Simulation summary

Task: estimate the HSE06 result for the (0 1 0) surface of LuWO₄ in No. 13 (11.0 Å thick film) (remark: doubtful).
Answer: theoretical lowest direct band-gap energy E_dir 0.596 eV